According to r2SCAN meta-GGA, the 119Sn Mössbauer spectrum of Y2In9Sn (space group P4/mmm) has an isomer shift against CaSnO3 or SnO2 (Sn) of 2.95 mm/s, a quadrupole splitting (Sn) of -0.69 mm/s, a field gradient Vzz (Sn) of 8.33 ×10²¹ V/m² and a field gradient's asymmetry (Sn) of 0.00.
At the r2SCAN meta-GGA level, the Mössbauer signal from 119Sn nuclei in intermetallic MgNiSn (space group F-43m) shows an isomer shift against CaSnO3 or SnO2 (Sn) of 1.77 mm/s and a quadrupole splitting (Sn) of 0.00 mm/s.
According to r2SCAN meta-GGA, the Mössbauer signal from 119Sn nuclei in intermetallic La<sub>2</sub>Sn (space group I4/mmm) has an isomer shift against CaSnO3 or SnO2 (Sn) of 1.86 mm/s.
According to r2SCAN meta-GGA, the Mössbauer signal from 119Sn nuclei in V<sub>4</sub>SnC<sub>2</sub>P (space group P-6m2) has an isomer shift against CaSnO3 or SnO2 (Sn) of 1.97 mm/s, a quadrupole splitting (Sn) of 2.22 mm/s, a field gradient Vzz (Sn) of -26.8 ×10²¹ V/m² and a field gradient's asymmetry (Sn) of 0.04.
At the r2SCAN meta-GGA level, the 119Sn Mössbauer spectrum of SrMgGaSn2 (space group I-4m2) shows an isomer shift against CaSnO3 or SnO2 (Sn) of 2.21 mm/s, a quadrupole splitting (Sn) of 1.57 mm/s, a field gradient Vzz (Sn) of -18.4 ×10²¹ V/m² and a field gradient's asymmetry (Sn) of 0.40.
According to r2SCAN meta-GGA, the 119Sn Mössbauer spectrum of Sr3In3Sn (space group C2/m) has an isomer shift against CaSnO3 or SnO2 (Sn) of 2.01 mm/s, a quadrupole splitting (Sn) of 0.37 mm/s, a field gradient Vzz (Sn) of -4.41 ×10²¹ V/m² and a field gradient's asymmetry (Sn) of 0.23.
At the r2SCAN meta-GGA level, the Mössbauer signal from 119Sn nuclei in intermetallic Nb<sub>5</sub>AlSn<sub>2</sub> (space group I4/mcm) shows an isomer shift against CaSnO3 or SnO2 (Sn) of 1.56 mm/s, a quadrupole splitting (Sn) of -0.89 mm/s, a field gradient Vzz (Sn) of 10.7 ×10²¹ V/m² and a field gradient's asymmetry (Sn) of 0.01.
At the r²SCAN+rVV10 level, the Mössbauer signal from 119Sn nuclei in cesium gold tin selenide CsAuSnSe<sub>3</sub> (space group C2/m) shows an isomer shift against CaSnO3 or SnO2 (Sn) of 1.64 mm/s, a quadrupole splitting (Sn) of -0.89 mm/s, a field gradient Vzz (Sn) of 9.92 ×10²¹ V/m² and a field gradient's asymmetry (Sn) of 0.74.
According to r2SCAN meta-GGA, the Mössbauer signal from 119Sn nuclei in lanthanum palladium tin antimonide LaPd<sub>2</sub>SnSb (space group P4/nmm) has an isomer shift against CaSnO3 or SnO2 (Sn) of 1.71 mm/s, a quadrupole splitting (Sn) of -0.05 mm/s, a field gradient Vzz (Sn) of 0.56 ×10²¹ V/m² and a field gradient's asymmetry (Sn) of 0.00.
According to r2SCAN meta-GGA, the Mössbauer signal from 119Sn nuclei in intermetallic Ca<sub>5</sub>Rh<sub>2</sub>Sn (space group I4/mcm) has an isomer shift against CaSnO3 or SnO2 (Sn) of 1.89 mm/s, a quadrupole splitting (Sn) of -0.02 mm/s, a field gradient Vzz (Sn) of 0.26 ×10²¹ V/m² and a field gradient's asymmetry (Sn) of 0.00.
According to r²SCAN+rVV10, the Mössbauer signal from 119Sn nuclei in yttrium indium tin bromide YInSn<sub>2</sub>Br<sub>8</sub> (space group P2/m) has an isomer shift against CaSnO3 or SnO2 (Sn) of 4.19 mm/s, a quadrupole splitting (Sn) of 0.35 mm/s, a field gradient Vzz (Sn) of -4.14 ×10²¹ V/m² and a field gradient's asymmetry (Sn) of 0.30.
At the r2SCAN meta-GGA level, the Mössbauer signal from 119Sn nuclei in intermetallic Pd<sub>13</sub>Sn<sub>2</sub> (space group P-1) shows an isomer shift against CaSnO3 or SnO2 (Sn) of 1.40 mm/s, a quadrupole splitting (Sn) of 0.11 mm/s, a field gradient Vzz (Sn) of 1.11 ×10²¹ V/m² and a field gradient's asymmetry (Sn) of 0.99.
According to r2SCAN meta-GGA, the 119Sn Mössbauer spectrum of Sc3CuAl3Sn2 (space group P-62m) has an isomer shift against CaSnO3 or SnO2 (Sn) of 1.74 mm/s, a quadrupole splitting (Sn) of 0.87 mm/s, a field gradient Vzz (Sn) of -10.5 ×10²¹ V/m² and a field gradient's asymmetry (Sn) of 0.00.
At the r2SCAN meta-GGA level, the Mössbauer signal from 119Sn nuclei in intermetallic MgCuSn (space group F-43m) shows an isomer shift against CaSnO3 or SnO2 (Sn) of 1.84 mm/s and a quadrupole splitting (Sn) of 0.00 mm/s.
At the r2SCAN meta-GGA level, the Mössbauer signal from 119Sn nuclei in intermetallic Pd<sub>5</sub>PtSn<sub>2</sub> (space group Pbam) shows an isomer shift against CaSnO3 or SnO2 (Sn) of 1.68 mm/s, a quadrupole splitting (Sn) of -0.01 mm/s, a field gradient Vzz (Sn) of 0.157 ×10²¹ V/m² and a field gradient's asymmetry (Sn) of 0.50.
According to r2SCAN meta-GGA, the 119Sn Mössbauer spectrum of CrNi9Sn2 (space group P4/mmm) has an isomer shift against CaSnO3 or SnO2 (Sn) of 1.38 mm/s, a quadrupole splitting (Sn) of -0.06 mm/s, a field gradient Vzz (Sn) of 0.67 ×10²¹ V/m² and a field gradient's asymmetry (Sn) of 0.00.
At the r2SCAN meta-GGA level, the Mössbauer signal from 119Sn nuclei in intermetallic Zn<sub>2</sub>Sn (space group Imm2) shows an isomer shift against CaSnO3 or SnO2 (Sn) of 2.46 mm/s, a quadrupole splitting (Sn) of 0.71 mm/s and a field gradient Vzz (Sn) of -8.32 ×10²¹ V/m².
According to r2SCAN meta-GGA, the Mössbauer signal from 119Sn nuclei in intermetallic NbV<sub>5</sub>Sn<sub>2</sub> (space group P-4m2) has an isomer shift against CaSnO3 or SnO2 (Sn) of 1.43 mm/s.
At the r2SCAN meta-GGA level, the 119Sn Mössbauer spectrum of Zr5Sn2Ge2 (space group Cmce) shows an isomer shift against CaSnO3 or SnO2 (Sn) of 1.86 mm/s, a quadrupole splitting (Sn) of -1.27 mm/s, a field gradient Vzz (Sn) of 14.9 ×10²¹ V/m² and a field gradient's asymmetry (Sn) of 0.43.
According to r2SCAN meta-GGA, the 119Sn Mössbauer spectrum of Y3AgAl3Sn2 (space group P-62m) has an isomer shift against CaSnO3 or SnO2 (Sn) of 1.80 mm/s, a quadrupole splitting (Sn) of 1.21 mm/s, a field gradient Vzz (Sn) of -14.6 ×10²¹ V/m² and a field gradient's asymmetry (Sn) of 0.00.
According to r2SCAN meta-GGA, the Mössbauer signal from 119Sn nuclei in intermetallic MgAg<sub>3</sub>Sn (space group Cmcm) has an isomer shift against CaSnO3 or SnO2 (Sn) of 2.03 mm/s, a quadrupole splitting (Sn) of -0.59 mm/s, a field gradient Vzz (Sn) of 7.15 ×10²¹ V/m² and a field gradient's asymmetry (Sn) of 0.04.
At the r2SCAN meta-GGA level, the Mössbauer signal from 119Sn nuclei in intermetallic V<sub>6</sub>CrSn (space group Pm-3) shows an isomer shift against CaSnO3 or SnO2 (Sn) of 1.51 mm/s and a quadrupole splitting (Sn) of 0.00 mm/s.
At the r²SCAN+rVV10 level, the 119Sn Mössbauer spectrum of Sr4SnTe5 (space group I4/mmm) shows an isomer shift against CaSnO3 or SnO2 (Sn) of 3.70 mm/s, a quadrupole splitting (Sn) of -0.09 mm/s, a field gradient Vzz (Sn) of 1.13 ×10²¹ V/m² and a field gradient's asymmetry (Sn) of 0.00.
At the r2SCAN meta-GGA level, the Mössbauer signal from 119Sn nuclei in intermetallic TiTaSn (space group I4/mmm) shows an isomer shift against CaSnO3 or SnO2 (Sn) of 1.67 mm/s, a quadrupole splitting (Sn) of 0.40 mm/s, a field gradient Vzz (Sn) of -4.84 ×10²¹ V/m² and a field gradient's asymmetry (Sn) of 0.00.
According to r²SCAN+rVV10, the Mössbauer signal from 119Sn nuclei in potassium tin chloride K<sub>4</sub>SnCl<sub>6</sub> (space group R-3c) has an isomer shift against CaSnO3 or SnO2 (Sn) of 4.36 mm/s, a quadrupole splitting (Sn) of 0.06 mm/s, a field gradient Vzz (Sn) of -0.70 ×10²¹ V/m² and a field gradient's asymmetry (Sn) of 0.00.
According to r²SCAN+rVV10, the 119Sn Mössbauer spectrum of Sr2Pd4SnBi3 (space group P-4m2) has an isomer shift against CaSnO3 or SnO2 (Sn) of 2.05 mm/s, a quadrupole splitting (Sn) of 1.02 mm/s, a field gradient Vzz (Sn) of -12.3 ×10²¹ V/m² and a field gradient's asymmetry (Sn) of 0.00.
According to r2SCAN meta-GGA, the Mössbauer signal from 119Sn nuclei in lithium tin chloride Li<sub>3</sub>Sn<sub>2</sub>Cl<sub>7</sub> (space group Cmc2<sub>1</sub>) has an isomer shift against CaSnO3 or SnO2 (Sn) of 4.07 mm/s, a quadrupole splitting (Sn) of 0.72 mm/s, a field gradient Vzz (Sn) of -8.67 ×10²¹ V/m² and a field gradient's asymmetry (Sn) of 0.16.
At the r2SCAN meta-GGA level, the Mössbauer signal from 119Sn nuclei in intermetallic SrCaPd<sub>4</sub>Sn<sub>2</sub> (space group P-6m2) shows an isomer shift against CaSnO3 or SnO2 (Sn) of 1.67 mm/s, a quadrupole splitting (Sn) of -1.59 mm/s, a field gradient Vzz (Sn) of 19.2 ×10²¹ V/m² and a field gradient's asymmetry (Sn) of 0.00.
According to r2SCAN meta-GGA, the Mössbauer signal from 119Sn nuclei in ScSnO<sub>2</sub>F (space group P4mm) has an isomer shift against CaSnO3 or SnO2 (Sn) of 3.39 mm/s, a quadrupole splitting (Sn) of 1.11 mm/s, a field gradient Vzz (Sn) of -13.4 ×10²¹ V/m² and a field gradient's asymmetry (Sn) of 0.00.
At the r2SCAN meta-GGA level, the Mössbauer signal from 119Sn nuclei in intermetallic Ag<sub>5</sub>InSn (space group P4/mmm) shows an isomer shift against CaSnO3 or SnO2 (Sn) of 2.02 mm/s, a quadrupole splitting (Sn) of -0.32 mm/s, a field gradient Vzz (Sn) of 3.81 ×10²¹ V/m² and a field gradient's asymmetry (Sn) of 0.00.
According to r2SCAN meta-GGA, the 119Sn Mössbauer spectrum of SnTaV2O8 (space group Cmmm) has an isomer shift against CaSnO3 or SnO2 (Sn) of 0.16 mm/s, a quadrupole splitting (Sn) of 0.85 mm/s, a field gradient Vzz (Sn) of -9.38 ×10²¹ V/m² and a field gradient's asymmetry (Sn) of 0.79.
At the r2SCAN meta-GGA level, the Mössbauer signal from 119Sn nuclei in intermetallic Sc<sub>3</sub>FeAl<sub>3</sub>Sn<sub>2</sub> (space group P-62m) shows an isomer shift against CaSnO3 or SnO2 (Sn) of 1.74 mm/s, a quadrupole splitting (Sn) of 0.68 mm/s, a field gradient Vzz (Sn) of -8.15 ×10²¹ V/m² and a field gradient's asymmetry (Sn) of 0.00.